r2SCAN predicts that Pt2CuAl [I4/mmm] has a lowest Γ-point phonon frequency excluding acoustic modes (imaginary reported as negative) of 96.69 cm^-1, a direction-averaged CLTE at 300 K of 9.762 10⁻⁶/K, a Grüneisen constant γ at 300 K of 2.259, a C_p(300 K) of 96.08 J/(mol K) and an entropy at 298.15 K of 136.32 J/(mol K). r2SCAN gives Ca5Si4 [C2/m] an E_above_hull of 32 meV atom⁻¹, an atomization energy per atom of 3.79 eV/atom, a density of states at the Fermi level of 0.34 per eV per atom, an unenhanced Sommerfeld coefficient γ of 7.20 mJ/(mol K²) and a D_calc of 2.31 g/cc.